Calculated properties

Compound & Symmetry & Theory & Result \\
\hline
CoPt5Zn4 & P4/mmm, No. 123 & r2SCAN & cell volume (Z = 1) 140.0 Å³ \\
As4SeS & P-3m1, No. 164 & optB88-vdW & volume of the conventional unit cell 271.1 Å³; number of formula units Z 2; volume per atom 22.59 Å³ \\
Sc3Ni8Sb & R3m, No. 160 & r2SCAN & volume of the conventional unit cell (hexagonal axes, Z = 3) 482.8 Å³; volume per atom 13.41 Å³ \\
rock-salt lithium chloride & - & PET-OMat-S (machine-learned potential) & unit cell volume 136.0 Å³; number of formula units Z 4; volume per atom 17.00 Å³ \\